Calculated properties

tetragonal PtAg3 (space group P4/mmm, #123) by PBEsol+SOC => D(E) averaged from about 0.2 eV below to about 0.2 eV above EF 0.470 states/eV per atom, average Fermi velocity 6.516 10⁵ m/s
triclinic IrPd2Ge4 (space group P-1, #2), +2% uniaxial strain along [001] by r²SCAN+rVV10 => D(E) averaged from about 0.2 eV below to about 0.2 eV above EF 0.316 states/eV per atom
trigonal Fe2Co (space group P-3m1, #164), +3% biaxial strain in the (0001) plane, other dimensions held by LDA => D(E) averaged from about 0.2 eV below to about 0.2 eV above EF 0.550 states/eV per atom, spin polarization P close to the Fermi level -33.64 %, maximum local spin moment 2.662 Bohr magnetons
tetragonal SrRhGa3(100) surface (space group I4mm, #107), 8.7 Å film by rev-vdW-DF2 => D(E) averaged from about 0.2 eV below to about 0.2 eV above EF 0.629 states/eV per atom
orthorhombic ordered Hf0.125Zr0.875 (space group Immm, #71) by r²SCAN => D(E) averaged from about 0.2 eV below to about 0.2 eV above EF 0.967 states/eV per atom
trigonal SrAu2AgZn2 (space group P-3m1, #164) by WC => D(E) averaged from about 0.2 eV below to about 0.2 eV above EF 0.326 states/eV per atom
tetragonal ordered Ta0.375Nb0.625(110) surface (space group P4/mmm, #123), 6.9 Å film by PBEsol (remark: doubtful) => D(E) averaged from about 0.2 eV below to about 0.2 eV above EF 1.176 states/eV per atom
Pt2Ni2Cu5Al (space group C2), (100) surface, 4.2 Å film by HSE06 => D(E) averaged from about 0.2 eV below to about 0.2 eV above EF 0.304 states/eV per atom
tetragonal Y2Co5As2 (space group P4/mmm, #123) by HSEsol => D(E) averaged from about 0.2 eV below to about 0.2 eV above EF 0.224 states/eV per atom, spin polarization P close to the Fermi level 2.82 %, maximum local spin moment 1.856 Bohr magnetons
tetragonal Hf2ZrCuN (space group P4/mmm, #123), on the lattice of Hf2ZrAgN by optB88-vdW => D(E) averaged from about 0.2 eV below to about 0.2 eV above EF 0.492 states/eV per atom
tetragonal TiNb2Mn3 (space group P4/mmm, #123), +3.6% uniaxial strain along [001], other dimensions held by r²SCAN (remark: doubtful) => D(E) averaged from about 0.2 eV below to about 0.2 eV above EF 0.522 states/eV per atom, spin polarization P close to the Fermi level -46.21 %, maximum local spin moment 0.945 Bohr magnetons, total energy per atom referenced to zero strain 19.32 meV atom⁻¹, stress along the uniaxial loading direction (positive for tension) 11.61 GPa
orthorhombic Ti3Cr2N5(001) surface (space group Immm, #71), 7.3 Å film by PBEsol => D(E) averaged from about 0.2 eV below to about 0.2 eV above EF 0.476 states/eV per atom, spin polarization P close to the Fermi level 5.74 %, maximum local spin moment 1.841 Bohr magnetons
rhombohedral Mg2Pt3As (space group R-3m, #166) by MS-PBEl => D(E) averaged from about 0.2 eV below to about 0.2 eV above EF 0.307 states/eV per atom
rhombohedral MgVN2 (space group R-3m, #166) by TM => D(E) averaged from about 0.2 eV below to about 0.2 eV above EF 0.598 states/eV per atom, average Fermi velocity 2.888 10⁵ m/s
RuIrCo3, thin film exposing the (010) face, about 7 Å thick (on the ordered crystal's own axes) by r²SCAN => D(E) averaged from about 0.2 eV below to about 0.2 eV above EF 0.995 states/eV per atom, spin polarization P close to the Fermi level -15.21 %, maximum local spin moment 2.123 Bohr magnetons
ScZrZn3 (space group Cmcm) by SG4 => D(E) averaged from about 0.2 eV below to about 0.2 eV above EF 0.855 states/eV per atom
Ta4V5 (space group P-3m1), on the lattice of Ta4Nb5 by HSE06 => D(E) averaged from about 0.2 eV below to about 0.2 eV above EF 0.584 states/eV per atom, spin polarization P close to the Fermi level -41.85 %, maximum local spin moment 2.167 Bohr magnetons
hexagonal Au3Al (space group P-6m2, #187) by HISS => D(E) averaged from about 0.2 eV below to about 0.2 eV above EF 0.178 states/eV per atom, average Fermi velocity 11.06 10⁵ m/s
tetragonal MoPd7 (space group I4/mmm, #139), -1.5% biaxial strain in the (100) plane by HSE06 => D(E) averaged from about 0.2 eV below to about 0.2 eV above EF 0.638 states/eV per atom, total energy per atom referenced to zero strain 5.044 meV atom⁻¹, avg. in-plane stress (+ = tension) -3.658 GPa
trigonal Zr3SeTe5 (space group P3m1, #156), +0.8% biaxial strain in the (0001) plane by r²SCAN+rVV10 => D(E) averaged from about 0.2 eV below to about 0.2 eV above EF 0.194 states/eV per atom
orthorhombic Ti2Ru2C3N (space group Cmmm, #65) by AM05 => D(E) averaged from about 0.2 eV below to about 0.2 eV above EF 0.656 states/eV per atom
tetragonal CrCu5 (space group P4/mmm, #123), on the lattice of CrNi5 by AM05 => D(E) averaged from about 0.2 eV below to about 0.2 eV above EF 0.503 states/eV per atom
rhombohedral Rh2ZnSn4(10-11) surface (space group R-3m, #166), 11.1 Å film by PBEsol (remark: doubtful) => D(E) averaged from about 0.2 eV below to about 0.2 eV above EF 0.552 states/eV per atom
orthorhombic Ti3B3N(001) surface (space group Cmcm, #63), 7.5 Å film by PBEsol => D(E) averaged from about 0.2 eV below to about 0.2 eV above EF 0.484 states/eV per atom